{"compound": "orthorhombic Mg₅Rh₆Y", "space_group": "Cmmm, orthorhombic", "method": "r²SCAN", "energy above hull (E_hull) [meV per atom]": 1, "cohesive energy per atom [eV/atom]": 4.33, "N(EF) [per eV per atom]": 0.44, "bare Sommerfeld coefficient [mJ/(mol K²)]": 12.4, "mass density [g/cc]": 7.34}
{"compound": "monoclinic BiP₃S₂Y₆", "space_group": "C2/m, monoclinic", "method": "r²SCAN", "energy above hull (E_hull) [meV per atom]": 61, "cohesive energy per atom [eV/atom]": 5.47, "N(EF) [per eV per atom]": 0.29, "bare Sommerfeld coefficient [mJ/(mol K²)]": 8.2, "mass density [g/cc]": 5.24, "SOC-corrected formation energy [eV/atom]": -1.879}
{"compound": "CoNiCu", "space_group": "P3m1", "method": "r²SCAN", "energy above hull (E_hull) [meV per atom]": 83, "cohesive energy per atom [eV/atom]": 4.36, "N(EF) [per eV per atom]": 0.69, "bare Sommerfeld coefficient [mJ/(mol K²)]": 4.89, "mass density [g/cc]": 9.15}
{"compound": "hexagonal C₂GaSnTi₄", "space_group": "P6̄m2, hexagonal", "method": "r²SCAN", "energy above hull (E_hull) [meV per atom]": 2, "cohesive energy per atom [eV/atom]": 5.83, "N(EF) [per eV per atom]": 0.32, "bare Sommerfeld coefficient [mJ/(mol K²)]": 6.00, "mass density [g/cc]": 5.89, "SOC-corrected formation energy [eV/atom]": -0.825}
{"compound": "a-Ge₂₅As₁₄Te₃₃Se₂₈", "method": "r2SCAN+rVV10", "remark": "a learned potential made the glass", "vibrational entropy S_vib at 300 K [k_B per atom]": 5.22, "E_ZPE [meV per atom]": 24.4}
{"compound": "tetragonal Mn₂Pd₈S", "space_group": "P4/mmm, tetragonal", "method": "r²SCAN", "energy above hull (E_hull) [meV per atom]": 1, "cohesive energy per atom [eV/atom]": 4.20, "N(EF) [per eV per atom]": 0.44, "bare Sommerfeld coefficient [mJ/(mol K²)]": 11.6, "mass density [g/cc]": 9.98}
{"compound": "tetragonal Ir₃LaP", "space_group": "I4mm, tetragonal", "method": "r²SCAN", "energy above hull (E_hull) [meV per atom]": 33, "cohesive energy per atom [eV/atom]": 6.58, "N(EF) [per eV per atom]": 0.50, "bare Sommerfeld coefficient [mJ/(mol K²)]": 5.85, "mass density [g/cc]": 14.21, "SOC-corrected formation energy [eV/atom]": -0.824}
{"compound": "tetragonal ordered Hf₀.₈Ti₀.₂C", "space_group": "I4/m, tetragonal", "method": "r²SCAN", "energy above hull (E_hull) [meV per atom]": 34, "cohesive energy per atom [eV/atom]": 7.85, "N(EF) [per eV per atom]": 0.12, "bare Sommerfeld coefficient [mJ/(mol K²)]": 0.56, "mass density [g/cc]": 11.31, "SOC-corrected formation energy [eV/atom]": -1.032}
{"compound": "CoSc3N", "space_group": "Pm-3m", "method": "PBEsol+DMFT", "electronic specific-heat coefficient γ [mJ/(mol K²)]": 34.485}
{"compound": "orthorhombic Ba₂Sc₂Te₅", "space_group": "Pnma, orthorhombic", "method": "PET-MAD, harmonic, at constant volume, on a structure that the potential relaxed and DFT didn't", "lattice specific heat Cv at 298 K (harmonic phonons, ML potential) [J/(mol K)]": 218.7}
{"compound": "tetragonal B₂LaRu₂", "space_group": "I4/mmm, tetragonal", "method": "r²SCAN", "energy above hull (E_hull) [meV per atom]": 63, "cohesive energy per atom [eV/atom]": 6.31, "N(EF) [per eV per atom]": 0.42, "bare Sommerfeld coefficient [mJ/(mol K²)]": 5.00, "mass density [g/cc]": 7.49}
{"compound": "La2MgAlSe5", "space_group": "Cmc21", "method": "r2SCAN+rVV10", "energy above hull (E_hull) [meV per atom]": 86, "cohesive energy per atom [eV/atom]": 4.83, "N(EF) [per eV per atom]": 0.20, "bare Sommerfeld coefficient [mJ/(mol K²)]": 4.23, "mass density [g/cc]": 5.44}
{"compound": "Y2NiRuZn", "space_group": "Imm2", "method": "r²SCAN", "energy above hull (E_hull) [meV per atom]": 0.0, "cohesive energy per atom [eV/atom]": 4.55, "N(EF) [per eV per atom]": 0.65, "bare Sommerfeld coefficient [mJ/(mol K²)]": 7.60, "mass density [g/cc]": 7.01}
{"compound": "orthorhombic Ge₂NbTaZr₂", "space_group": "Immm, orthorhombic", "system": "-1.2% (001) biaxial strain", "method": "PBEsol+DMFT", "electronic specific-heat coefficient γ [mJ/(mol K²)]": 6.678}
{"compound": "monoclinic AgAu₃Pd₆", "space_group": "P2₁/m, monoclinic", "method": "r²SCAN", "energy above hull (E_hull) [meV per atom]": 28, "cohesive energy per atom [eV/atom]": 3.83, "N(EF) [per eV per atom]": 0.82, "bare Sommerfeld coefficient [mJ/(mol K²)]": 19.4, "mass density [g/cc]": 13.92, "SOC-corrected formation energy [eV/atom]": -0.065}
{"compound": "tetragonal barium tritelluride (BaTe3)", "space_group": "P4̄2₁m, tetragonal", "method": "r2SCAN+rVV10", "constant-volume heat capacity at 50 K [J/(mol K)]": 63.2, "constant-volume heat capacity at 100 K [J/(mol K)]": 86.8, "constant-volume heat capacity at 200 K [J/(mol K)]": 96.0, "constant-volume heat capacity at 298 K [J/(mol K)]": 98.0, "constant-volume heat capacity at 600 K [J/(mol K)]": 99.2, "constant-volume heat capacity at 1000 K [J/(mol K)]": 99.6}
{"compound": "cubic CaMg₃", "space_group": "Fm3̄m, cubic", "method": "r²SCAN", "lowest zone-center optical phonon frequency (negative if imaginary) [cm-1]": 169.8, "average linear thermal expansion coefficient at 300 K [×10⁻⁶ K⁻¹]": 23.04, "overall Grueneisen parameter (T = 300 K)": 1.464, "Cp at 300 K [J/(mol K)]": 98.56, "298.15 K entropy [J/(mol K)]": 134.96}
{"compound": "tetragonal Ga₂Pd₄ScZn", "space_group": "P4/mmm, tetragonal", "system": "P4/mmm-ordered, unlike-pair fraction 67%", "method": "PBEsol+DMFT", "electronic specific-heat coefficient γ [mJ/(mol K²)]": 6.832}
{"compound": "amorphous C56Si44 at 2.537 g/cm³", "method": "r2SCAN+rVV10", "remark": "a learned potential made the glass; the glass is under strong stress", "vibrational entropy S_vib at 300 K [k_B per atom]": 1.29, "E_ZPE [meV per atom]": 102}
{"compound": "orthorhombic FeRuSi", "space_group": "Cmcm, orthorhombic", "system": "(100) facet, 3.8 Å slab", "method": "PBEsol+DMFT", "electronic specific-heat coefficient γ [mJ/(mol K²)]": 28.647}
{"compound": "orthorhombic In₅Te₃", "space_group": "Cmcm, orthorhombic", "method": "r2SCAN+rVV10", "energy above hull (E_hull) [meV per atom]": 114, "cohesive energy per atom [eV/atom]": 2.81, "N(EF) [per eV per atom]": 0.32, "bare Sommerfeld coefficient [mJ/(mol K²)]": 6.00, "mass density [g/cc]": 6.71, "SOC-corrected formation energy [eV/atom]": -0.210}
{"compound": "monoclinic IrNiSb₆", "space_group": "C2/m, monoclinic", "method": "r2SCAN+rVV10", "energy above hull (E_hull) [meV per atom]": 36, "cohesive energy per atom [eV/atom]": 3.89, "N(EF) [per eV per atom]": 0.39, "bare Sommerfeld coefficient [mJ/(mol K²)]": 7.28, "mass density [g/cc]": 8.29, "SOC-corrected formation energy [eV/atom]": -0.228}
{"compound": "tetragonal zirconium germanate (ZrGeO4)", "space_group": "I4₁/amd, tetragonal", "method": "r²SCAN", "constant-volume heat capacity at 50 K [J/(mol K)]": 10.8, "constant-volume heat capacity at 100 K [J/(mol K)]": 42.6, "constant-volume heat capacity at 200 K [J/(mol K)]": 85.8, "constant-volume heat capacity at 298 K [J/(mol K)]": 108.6, "constant-volume heat capacity at 600 K [J/(mol K)]": 135.6, "constant-volume heat capacity at 1000 K [J/(mol K)]": 144.0}
{"compound": "monoclinic C₄H₆CaN₆O₈P₂", "space_group": "P2₁/c, monoclinic", "method": "r2SCAN+rVV10", "constant-volume heat capacity at 50 K [J/(mol K)]": 70, "constant-volume heat capacity at 100 K [J/(mol K)]": 138, "constant-volume heat capacity at 200 K [J/(mol K)]": 238, "constant-volume heat capacity at 298 K [J/(mol K)]": 319, "constant-volume heat capacity at 600 K [J/(mol K)]": 475, "constant-volume heat capacity at 1000 K [J/(mol K)]": 564}
{"compound": "orthorhombic Ga₂O₈SbTa", "space_group": "Cmmm, orthorhombic", "method": "r²SCAN", "constant-volume heat capacity at 50 K [J/(mol K)]": 26, "constant-volume heat capacity at 100 K [J/(mol K)]": 80, "constant-volume heat capacity at 200 K [J/(mol K)]": 169, "constant-volume heat capacity at 298 K [J/(mol K)]": 220, "constant-volume heat capacity at 600 K [J/(mol K)]": 274, "constant-volume heat capacity at 1000 K [J/(mol K)]": 289}
{"compound": "hexagonal Al₅Fe", "space_group": "P6̄2m, hexagonal", "method": "PBEsol+DMFT", "electronic specific-heat coefficient γ [mJ/(mol K²)]": 9.684}
{"compound": "monoclinic C₂CrY₂", "space_group": "C2/m, monoclinic", "method": "r²SCAN", "energy above hull (E_hull) [meV per atom]": 49, "cohesive energy per atom [eV/atom]": 5.73, "N(EF) [per eV per atom]": 0.43, "bare Sommerfeld coefficient [mJ/(mol K²)]": 5.05, "mass density [g/cc]": 5.16}
{"compound": "cubic Ga₄V", "space_group": "Im3̄m, cubic", "method": "PBEsol+DMFT", "electronic specific-heat coefficient γ [mJ/(mol K²)]": 12.880}
{"compound": "rhombohedral GeP₃Sc₈Se₄", "space_group": "R3̄m, rhombohedral", "method": "r²SCAN", "energy above hull (E_hull) [meV per atom]": 6, "cohesive energy per atom [eV/atom]": 5.27, "N(EF) [per eV per atom]": 0.36, "bare Sommerfeld coefficient [mJ/(mol K²)]": 13.8, "mass density [g/cc]": 4.39}
{"compound": "tetragonal Ga₂MgY", "space_group": "P4/mmm, tetragonal", "method": "r²SCAN", "energy above hull (E_hull) [meV per atom]": 80, "cohesive energy per atom [eV/atom]": 3.38, "N(EF) [per eV per atom]": 0.28, "bare Sommerfeld coefficient [mJ/(mol K²)]": 2.60, "mass density [g/cc]": 5.18}
{"compound": "orthorhombic Au₃BaGa₂", "space_group": "Cmcm, orthorhombic", "method": "r²SCAN", "energy above hull (E_hull) [meV per atom]": 0.0, "cohesive energy per atom [eV/atom]": 3.59, "N(EF) [per eV per atom]": 0.47, "bare Sommerfeld coefficient [mJ/(mol K²)]": 6.60, "mass density [g/cc]": 10.9, "SOC-corrected formation energy [eV/atom]": -0.605}
{"compound": "hexagonal NSi₃Ta₅", "space_group": "P6₃/mcm, hexagonal", "method": "r2SCAN, harmonic", "first phonon band gap edge ratio from r2SCAN (upper/lower, 1 when there is no gap)": 1.3, "E_ZPE (r2SCAN) [meV per atom]": 46.8, "r²SCAN-calculated S_vib at 298 K [J/(mol K)]": 238.5}